Computed values

- gray tin (Sn): DFT (PBE) volume of the conventional unit cell (8 atoms) 294.5 Å³
- orthorhombic SbGaB2N4 (Amm2): MS2 unit cell volume 155.5 Å³, number of formula units Z 2
- tetragonal ScNiC2 (P4/nmm): r2SCAN meta-GGA unit cell volume (Z = 2) 81.28 Å³
- Zn2Mo3O8 (P63mc): r²SCAN+U unit-cell volume 286.0 Å³, number of atoms in the cell 26
- olivine-type Tm2ZnS4: HSE06 hybrid DFT unit cell volume (Z = 4) 649.3 Å³
- orthorhombic BaCaMg6 (Amm2): r2SCAN meta-GGA unit cell volume 480.0 Å³, number of formula units Z 2
- cubic double perovskite Cs2InSbBr6: DFT (PBEsol) unit-cell volume (40 atoms) 1523 Å³, volume per atom 38.07 Å³
- NaPF4 (R-3m): DFT-LDA cell volume (hexagonal axes, Z = 3) 202.3 Å³, volume per atom 11.24 Å³